(10-14) Sc2Rh3Ga surface (P-3m1); RPBE (remark: on (10−14), next to Rh); activation barrier Ea for dissociating gaseous CH4 on the surface, calculated with the RPBE functional: 0.929 eV; RPBE transition-state energy for CH4 dissociation: 0.93 eV